Computed values

* HfCu2Ge [P63/mmc, #194]: r²SCAN magnetic moment 0.00 μB/formula unit
* CdMg2S3 [Cmc21, #36]: r²SCAN magnetic moment 0.00 μB/formula unit
* Rh2MnYLa [Imm2, #44]: optPBE-vdW (remark: another spin order may be lower) magnetic moment 3.74 μB/formula unit
* molybdenum(VI) oxide [P4/nmm, #129]: r2SCAN+D4 magnetic moment 0.00 μB/formula unit
* CdCl2-type nickel(II) chloride [R-3m, #166]: vdW-DF-cx (remark: in its own antiferromagnetic order) magnetic moment 0.00 μB/formula unit
* ZnSiAsP [I212121, #24]: HSE06 magnetic moment 0.00 μB/formula unit
* chalcopyrite zinc silicon phosphide [I-42d, #122]: r2SCAN+rVV10 magnetic moment 0.00 μB/formula unit
* NaAg2GaF8 [C2/m]: r²SCAN magnetic moment 0.00 μB/formula unit
* CdYLa8 [P4/m, #83]: r²SCAN magnetic moment 0.00 μB/formula unit
* zirconium monosulfide [P4/nmm, #129]: PBE magnetic moment 0.00 μB/formula unit
* Al2PdHf3 [Fd-3m, #227]: r²SCAN (remark: the magnetic order is undecided) magnetic moment 1.01 μB/formula unit
* RhAcPo [F-43m, #216]: r2SCAN+rVV10 magnetic moment 0.00 μB/formula unit